Ba2Au2AsP in Amm2 was studied in r2SCAN, where its unit cell volume equals 320.4 Å³ and its number of atoms in the cell equals 12.
Within HSEsol, the tungsten ruthenium nitride W2RuN in P-6m2 is found to have a unit cell volume of 48.59 Å³, a number of formula units Z of 1 and a volume per atom of 12.15 Å³.
Within r2SCAN, MnNi3Ga intermetallic in C2/c is found to have a unit cell volume of 232.2 Å³ and a number of formula units Z of 4.
W in Im-3m was studied in HSE06, where its unit cell volume (2 atoms) equals 31.64 Å³ and its volume per atom equals 15.82 Å³.
Within r2SCAN, Na3Ni4O8(O2) in Cm is found to have a cell volume of 511.7 Å³, a number of atoms in the cell of 34 and a volume per atom of 15.05 Å³.
Y7Bi3O10Cl10 in Pm was studied in r2SCAN, where its volume of the unit cell (30 atoms) equals 544.8 Å³.
Within r2SCAN, the scandium iridium silicide ScIrSi in P-62m is found to have a conventional cell volume of 140.9 Å³ and a number of atoms in the cell of 9.
the magnesium chromium nitride MgCr3N4 in Pm-3m was studied in r2SCAN, where its unit-cell volume (Z = 1) equals 71.36 Å³.
Within r2SCAN+rVV10, the cesium rubidium sulfide CsRbS in P4/nmm is found to have a unit-cell volume of 224.0 Å³ and a number of atoms in the cell of 6.
Within AM05, BeCd3Te4 in Cm is found to have a cell volume V of 499.4 Å³ and a number of atoms in the cell of 16.
manganese telluride in Cmcm was studied in LDA, where its unit cell volume (8 atoms) equals 172.2 Å³.
SnNbS2 in P-6m2 was studied in r2SCAN, where its cell volume (Z = 2) equals 176.6 Å³ and its volume per atom equals 22.07 Å³.
Sr23ScZr4O32 in Cmmm was studied in r2SCAN0, where its unit-cell volume (Z = 2) equals 2033 Å³.
the scandium zirconium sulfide Sc3ZrS4 in Pm-3m was studied in PBE, where its volume of the unit cell equals 142.2 Å³ and its number of atoms in the cell equals 8.
Within HSE06+D3, the copper beryllium gallium telluride CuBe2GaTe4 in I-4 is found to have a volume of the conventional unit cell of 377.0 Å³ and a number of atoms in the cell of 16.
Mo3TiC2Ge2 in P3m1 was studied in vdW-DF2, where its conventional cell volume equals 115.2 Å³, its number of atoms in the cell equals 8 and its volume per atom equals 14.40 Å³.
Within PBEsol, InAl2P2As in I-4m2 is found to have a unit-cell volume (12 atoms) of 273.7 Å³.
Within r2SCAN, Mn4Co3Ni intermetallic in Amm2 (remark: doubtful: a missing or small moment may come from starting with too little spin, or none) is found to have a unit cell volume (Z = 2) of 163.2 Å³.
the magnesium lead sulfide Mg3Pb5S8 in R3m was studied in MACE-MPA-0 (machine-learned potential), where its volume of the conventional unit cell (hexagonal axes) equals 1471 Å³ and its number of formula units Z equals 3.
orthorhombic perovskite potassium niobate was studied in PBEsol, where its unit cell volume equals 128.2 Å³ and its number of atoms in the cell equals 10.
C5N4 in R3c was studied in r2SCAN+D3(BJ), where its cell volume V (hexagonal axes, 54 atoms) equals 745.2 Å³.
Within PBE, chromium arsenide in P63/mmc is found to have a unit cell volume (Z = 2) of 65.12 Å³.
BiCoTeO6 in P-31c was studied in r2SCAN+U, where its unit-cell volume equals 223.4 Å³ and its number of formula units Z equals 2.
hexagonal Ni2In in P63/mmc was studied in PBEsol, where its conventional cell volume equals 80.76 Å³ and its number of atoms in the cell equals 6.